According to r2SCAN with HSE06 band edges, N on O's site in Cd2BeO3 [Cmc21] (site 8b at 0.14 0.19 0.55) has a zero-phonon line (ZPL) for hole capture at q = -1 of 1.66 eV, a reorganization energy for hole capture by the q = -1 defect of 0.56 eV, a mean phonon energy ħω for hole capture at q = -1 of 50 meV, a lower bound on the electron–phonon coupling strength (Huang–Rhys S) for hole capture at defect charge -1 of 11.2, a classical nonradiative hole-trapping barrier (defect charge -1 before capture) of 0.54 eV and a luminescence peak if a centre of charge -1 captures a hole radiatively of 1.10 eV.